First-principles data

| formula | symmetry | functional | remark | result |
|---|---|---|---|---|
| CaRh2 | Fd-3m | vdW-DF-cx | doubtful: it includes the strain energy of another functional's geometry | energy of formation -0.43 eV per atom |
| cobalt thiogallate | #121 | r²SCAN | - | mean Bader charge (Co) 0.94 e; mean Bader charge (Ga) 1.31 e; mean Bader charge (S) -0.89 e |
| CaWON2 | #1 | r²SCAN | - | mean electron mass 2.00 electron masses |
| Sc4NiZn2Ga | #166 | r²SCAN | - | interband ε2 (0.5 eV) 71; interband ε2 (0.75 eV) 20; interband ε2 (1 eV) 11; interband ε2 (1.25 eV) 10; interband ε2 (1.5 eV) 15; interband ε2 (2 eV) 15 |
| NaCuMnSe2 | #156 | r²SCAN | - | energy above hull 12 meV/atom; cohesive energy 3.50 eV/atom; density 4.79 g/cm³ |
| tricalcium uranate | #14 | r²SCAN | - | distance to the next valence band 0.02 eV |
| Zn12In | #139 | r²SCAN | - | mean Bader charge (Zn) -0.02 e; mean Bader charge (In) 0.29 e |
| Bi2Ge2S5 | #164 | r²SCAN+rVV10 | - | density 5.75 g/cm³; energy above competing phases 84 meV/atom; cohesive energy 3.46 eV/atom |